1. beta-Nb2N: r2SCAN electrical resistivity due to phonon scattering at 300 K in the direction of highest conductivity (r²SCAN plus any spin-orbit coupling correction) 27.25 μΩ cm
2. NaPb2NpBr8 (space group P2/m, #10): r2SCAN+rVV10 magnetisation μ0M 0.11 T
3. AgBSe2 (space group I-42d), (101) surface, ending in Ag over Se, from the bulk band edges: r2SCAN surface EA 2.82 eV
4. SrAlSnH (space group P3m1, #156): LDA E_form -0.62 eV per atom
5. Ba3Te2Se (space group P-3m1): r2SCAN+rVV10 5p orbital population per Ba atom (occupied states) 6.0, barycentre of the filled part of the Ba 5p band referenced to the valence band edge Ev -12.45 eV, 5s orbital population per Te atom (occupied states) 1.9, barycentre of the filled part of the Te 5s band referenced to the valence band edge Ev -9.22 eV, 5p orbital population per Te atom (occupied states) 5.4, barycentre of the filled part of the Te 5p band referenced to the valence band edge Ev -0.90 eV
6. Mn2AmCmO6 (space group Pmn21, #31): r2SCAN+U ⟨q_Bader⟩(Mn) 1.79 e, ⟨q_Bader⟩(Am) 2.10 e, average Bader charge of Cm 2.13 e, ⟨q_Bader⟩(O) -1.30 e
7. TiAuAg2 (space group I4/mmm, #139): PET-OMat-S (machine-learned potential) compression modulus 120 GPa
8. Ta2Ru3Ge2 (space group R3m, #160): r2SCAN + spin-orbit coupling spin-orbit-induced spin splitting in the valence band 17 meV, energy separation of the spin-split conduction bands 0.00 meV, spin-splitting parameter α of the conduction band 0.13 eV Å
9. LaPrO2Br2 (space group P4mm): HSE06 (remark: 4f levels left out) calculated band-gap energy 5.32 eV
10. Pnma Ca2Sn(100) on P4/nmm NaMgAs(001): r2SCAN+rVV10 with HSE06 band edges valence band offset of Ca2Sn with respect to NaMgAs 1.47 eV, conduction band offset of Ca2Sn with respect to NaMgAs 0.0954 eV
11. CuNiS2 (space group Cmc21): r2SCAN g(EF) 0.14 per eV per atom
12. CsTiSnCl6 (space group C2, #5): r2SCAN+U+rVV10 distance to the convex hull 62 meV/atom, ρ 2.95 g cm⁻³, formation energy per atom including spin-orbit coupling -1.725 eV per atom
13. B2 MnPd (space group Pm-3m, #221): mBEEF (remark: not the ground state; doubtful) ⟨vF⟩ 5.366 10⁵ m/s
14. LaScGe2 (space group Amm2): PBEsol cell volume per atom 22.7 Å³/atom
15. Ir3Sn4 (space group R-3m, #166): r2SCAN Ir–Sn nearest-neighbor distance 2.64 angstrom
16. In2Te3 (space group C2/m, #12): r2SCAN+rVV10 E_form -0.34 eV per atom; vs experimental value: In2Te3 (cubic, F-43m): formation enthalpy = -191.6 kJ/mol (298 K)
17. CaRu4Ge6 (space group I-42m): r2SCAN colour parameter L* 72, a* value 1, b* (CIELAB color) -2, chroma C* 2
18. Th2PuO6 (space group P-3m1): r2SCAN+U Pu magnetic moment 3.67 Bohr magnetons
19. Pbam Bi2Al4O9(001) on P4mm PbTiO3(100): r2SCAN+rVV10 with HSE06 band edges valence band offset of Bi2Al4O9 with respect to PbTiO3 -0.10 eV, conduction band offset of Bi2Al4O9 with respect to PbTiO3 0.90 eV
20. Ba3Ga3Si (space group Imm2), (001) surface, ending in Ba over Ga: r2SCAN vacuum work function 1.96 eV
21. TiPd3Cu (space group Cmcm, #63): r2SCAN interband part of Im ε(ω) at a photon energy of 3 eV 24, interband part of Im ε(ω) at a photon energy of 5 eV 6.5
22. Rh4SnSb (space group Cmcm, #63): r2SCAN hyperbolic bandwidth 0.00 eV, avg. Im ε_inter for λ from 800 to 2500 nm 39
23. Y6WO12 (space group R-3, #148): r2SCAN ab-plane effective electron mass 15 m₀, electron effective mass along c 5.4 m₀
24. Pd4AuCuSn4 (space group Pm, #6): r2SCAN E_form -0.33 eV per atom